Calculated properties

formula & symmetry & functional & remark & result \\
\hline
ScCuGe & P-62m, #189 & HSE06 + SOC & - & undoped thermopower at 300 K with ∇T along a -11 μV/K; undoped thermopower at 600 K with ∇T along a -10 μV/K; undoped thermopower at 900 K with ∇T along a 0 μV/K; thermoelectric power of the undoped crystal parallel to the c axis at 300 K -18 μV/K; thermoelectric power of the undoped crystal parallel to the c axis at 600 K -28 μV/K; thermoelectric power of the undoped crystal parallel to the c axis at 900 K -27 μV/K \\
AgIn2PSe2 & I-4m2, #119 & HSE06 + SOC & - & undoped thermopower at 600 K with ∇T along a -499 μV/K; undoped thermopower at 900 K with ∇T along a -321 μV/K; thermoelectric power of the undoped crystal parallel to the c axis at 600 K -556 μV/K; thermoelectric power of the undoped crystal parallel to the c axis at 900 K -389 μV/K \\
Cu2CdSnTe3S & Cm, #8 & r²SCAN + SOC & The undoped crystal's own electrons and holes change the coefficient by 10 μV/K or more up to 10¹⁸ per cm³ at 300 K, up to 10¹⁹ at 600 K and up to 10²⁰ at 900 K, and the second set's often at heavier doping and lower temperature too. Those values, of which some even have their sign reversed, hang on the gap, and on giving electrons and holes the same relaxation time. r2SCAN usually makes a gap too narrow. HSE06 gives these bands a gap of 0.62 eV & thermoelectric power of the undoped crystal at 300 K -112 μV/K; thermoelectric power of the undoped crystal at 600 K -83 μV/K; thermoelectric power of the undoped crystal at 900 K -62 μV/K \\
LaCuOTe & P4/nmm, #129 & r²SCAN + SOC & - & thermoelectric power of the undoped crystal at 600 K -196 μV/K; thermoelectric power of the undoped crystal at 900 K -127 μV/K \\
Bi2S3 & R-3c & r²SCAN + SOC & The undoped crystal's own electrons and holes change the coefficient by 10 μV/K or more up to 10¹⁸ per cm³ at 600 K and up to 10¹⁹ at 900 K, and the second set's often at heavier doping and lower temperature too. Those values hang on the gap, and on giving electrons and holes the same relaxation time. r2SCAN usually makes a gap too narrow. HSE06 gives these bands a gap of 0.86 eV & undoped thermopower at 600 K with ∇T along a 365 μV/K; undoped thermopower at 900 K with ∇T along a 235 μV/K; thermoelectric power of the undoped crystal parallel to the c axis at 600 K -55 μV/K; thermoelectric power of the undoped crystal parallel to the c axis at 900 K -44 μV/K \\
Ag3NbSe2S2 & Cmm2 & r²SCAN + SOC & - & thermoelectric power of the undoped crystal at 900 K 495 μV/K \\
2H-MoS2 & P63/mmc & r²SCAN + SOC & The undoped crystal's own electrons and holes change the coefficient by 10 μV/K or more up to 10¹⁸ per cm³ at 900 K, and the second set's often at heavier doping and lower temperature too. Those values hang on the gap, and on giving electrons and holes the same relaxation time. r2SCAN usually makes a gap too narrow. HSE06 gives these bands a gap of 1.46 eV & undoped thermopower at 600 K with ∇T along a -124 μV/K; undoped thermopower at 900 K with ∇T along a -72 μV/K \\
Cu3PO4 & I-42m, #121 & HSE06 + SOC & - & undoped thermopower at 900 K with ∇T along a -554 μV/K; thermoelectric power of the undoped crystal parallel to the c axis at 900 K -691 μV/K \\
CaZnSi & P63/mmc, #194 & HSE06 + SOC & - & thermoelectric power of the undoped crystal at 300 K -22 μV/K; thermoelectric power of the undoped crystal at 600 K -21 μV/K; thermoelectric power of the undoped crystal at 900 K -19 μV/K \\
monoclinic Cu2SiS3 & Cc & r²SCAN + SOC & - & Seebeck coefficient along the maximum-conductivity direction at zero doping and T = 900 K -316 μV/K; intrinsic S at T = 900 K along the principal axis with the second-largest σ -426 μV/K; S (undoped, third-best conducting axis, 900 K) -265 μV/K \\
chalcopyrite LiInTe2 & - & r²SCAN + SOC & - & undoped thermopower at 900 K with ∇T along a -151 μV/K; thermoelectric power of the undoped crystal parallel to the c axis at 900 K 334 μV/K \\
Cu2SiSeS2 & Imm2, #44 & HSE06 + SOC & - & thermoelectric power of the undoped crystal at 600 K -416 μV/K; thermoelectric power of the undoped crystal at 900 K -326 μV/K \\